Computed values

| crystal | space group | method | result |
|---|---|---|---|
| TiNbC2 | R-3m | r2SCAN meta-GGA | cell volume V (hexagonal axes) 128.5 Å³; number of formula units Z 3; volume per atom 10.71 Å³ |
| Pb2GeSiO6 | Pmn21 | r2SCAN meta-GGA | conventional cell volume 328.0 Å³; number of formula units Z 2 |
| TaMo3N4 | P-3m1 | r2SCAN+SOC | volume of the unit cell (8 atoms) 81.36 Å³; volume per atom 10.17 Å³ |
| HfSi3CGe3 | R3m | r2SCAN meta-GGA | cell volume (hexagonal axes, 24 atoms) 472.0 Å³ |
| InBiO2 | C2/m | HSE06 hybrid DFT | unit-cell volume (Z = 2) 133.4 Å³ |
| CsCl-type ScIr | - | vdW-DF3-opt2 | unit cell volume 32.88 Å³; number of formula units Z 1 |
| GeSi5N8 | F-43m | GFN1-xTB (tight binding) | conventional cell volume 517.1 Å³; number of atoms in the cell 56 |
| La2NiGaC | P4/mmm | r2SCAN+rVV10 | unit cell volume 105.6 Å³; number of atoms in the cell 5 |
| RbCuC2 | P42/mmc | rSCAN | unit cell volume 199.6 Å³; number of atoms in the cell 8 |
| BaAu9In2 | R-3m | r2SCAN meta-GGA | cell volume V (hexagonal axes, 36 atoms) 764.6 Å³ |
| MgZnSi2As4 | Ama2 | GGA-PBEsol | cell volume V 726.4 Å³; number of formula units Z 4 |
| Nb2C (diniobium carbide) | Pnma | r2SCAN meta-GGA | unit cell volume (Z = 4) 168.7 Å³ |
| CaLa3Au4 | I4/mmm | r2SCAN meta-GGA | cell volume V 417.4 Å³; number of formula units Z 2 |
| Mo3Ag | Pm-3n | GGA-PBEsol | volume of the conventional unit cell 124.0 Å³; number of atoms in the cell 8 |
| InGaAsSb | R3m | r2SCAN meta-GGA | unit cell volume (hexagonal axes) 344.0 Å³; number of formula units Z 3 |
| 1T-HfSe2 | P-3m1 | r2SCAN+D3(BJ)+SOC | volume of the conventional unit cell 75.57 Å³; number of formula units Z 1 |